With r2SCAN, we obtain for the tetragonal Mn1 Pd4 (110) surface [I4/m] (terminated by a half-occupied layer of Mn, with Pd beneath) an electron work function of 4.26 eV.
Calculations on a (100) film of HfTa2Al2 (about 11 Å thick (on the ordered crystal's own axes)) with LDA yield an electron work function of 4.38 eV.
With r2SCAN, we obtain for the cubic C1 Ti3 Zn1 (110) surface [Pm-3m] (terminated by 2 Ti, with TiZnC beneath) an electron work function of 3.25 eV.
With r2SCAN, we obtain for the (112) surface of CeRh2B2C [I4/mmm] an electron work function of 3.93 eV.
With HSE06, we obtain for the (110) surface of Nb4N5 [I4/m] (19.3 Å film) an electron work function of 3.41 eV.
Calculations on the orthorhombic Ag1 Cs3 (100) surface [Cmcm] with r2SCAN yield an electron work function of 1.98 eV.
With r²SCAN+rVV10, we obtain for the orthorhombic Ba2 Ge2 Te5 (001) surface [Pna21] (terminated by a half-occupied layer of Te, with Te and Ge beneath) an electron work function of 5.12 eV.
Calculations on the rhombohedral Ag1 Sc4 Zn3 (10-10) surface [R-3m] with r2SCAN yield an electron work function of 3.51 eV.
Calculations on the (010) surface of In3Al2P5 [C2/m] (5.6 Å film) with PBEsol yield an electron work function of 4.59 eV.
Calculations on the cubic Ni6 Sn1 Y12 (110) surface [Im-3] (Sn-terminated, with YNi beneath) with r2SCAN yield an electron work function of 3.80 eV.
With r2SCAN, we obtain for the hexagonal Au2 Mg1 Sc1 Si2 (0001) surface [P-6m2] (terminated by a half-occupied layer of Mg, with Au beneath) an electron work function of 3.40 eV.
Calculations on the orthorhombic In2 Mg5 Sc1 (011) surface [Amm2] (MgIn-terminated, with 2 Mg beneath) with r2SCAN yield an electron work function of 3.85 eV.
With TM, we obtain for the (100) surface of WPtAu [P4/nmm] (6.9 Å film) an electron work function of 4.82 eV.
With r2SCAN, we obtain for the tetragonal B2 Ni5 Sc3 (110) surface [P4/mbm] an electron work function of 3.56 eV.
With r²SCAN+rVV10, we obtain for the tetragonal Zn1 Zr2 (112) surface [I4/mmm] an electron work function of 3.90 eV.
Calculations on the hexagonal In1 N3 Zr4 (0001) surface [P63/mmc] (In-terminated, with Zr beneath) with r2SCAN yield an electron work function of 3.97 eV.
Calculations on the rhombohedral Al4 Ge2 Ni1 Y1 (0001) surface [R-3m] (Al-terminated, with Ni beneath) with r2SCAN yield an electron work function of 4.66 eV.
Calculations on the rhombohedral S3 Se4 Si1 Y8 (0001) surface [R-3m] (terminated by 4 Se, with 4 Y beneath) with r2SCAN yield an electron work function of 5.58 eV.
With r2SCAN, we obtain for a (100) film of SrIn2Bi (about 10 Å thick (on the ordered crystal's own axes), with Al for the outermost In) an electron work function of 4.02 eV.
With r²SCAN+rVV10, we obtain for the rhombohedral As2 Cd1 Sn2 (01-12) surface [R-3m] (Sn-terminated, with As beneath) an electron work function of 4.26 eV.
With r2SCAN, we obtain for the orthorhombic Co5 Ge3 (001) surface [Cmmm] (Co3Ge-terminated, with Co2Ge2 beneath) an electron work function of 4.85 eV.
With r2SCAN, we obtain for the tetragonal B2 La1 Ni1 Ru1 (101) surface [I-4m2] (terminated by a half-occupied layer of La, with Ni beneath) an electron work function of 2.41 eV.
Calculations on the (112) surface of Sc3Pt4Al7 [C2/m] with r2SCAN yield an electron work function of 4.33 eV.
Measurements on Hf (P63/mmc) find a work function of 3.62 eV. Calculations on the alpha-Hf (11-23) surface with r2SCAN yield an electron work function of 3.35 eV.